First-principles data

| formula | symmetry | functional | result |
|---|---|---|---|
| Cs2NiPdF6 | R-3m | r²SCAN+U | unit cell volume (hexagonal axes, Z = 6) 1006 Å³ |
| hexagonal close-packed cadmium metal | - | revPBE | unit-cell volume (2 atoms) 47.73 Å³ |
| GaBr3 (gallium(III) bromide) | P2_1/c | r²SCAN+D4 | unit-cell volume 522.4 Å³; number of atoms in the cell 16; volume per atom 32.65 Å³ |
| Ti3GaC (titanium gallium carbide) | Pm-3m | SCAN+rVV10 | conventional cell volume 70.73 Å³; number of atoms in the cell 5 |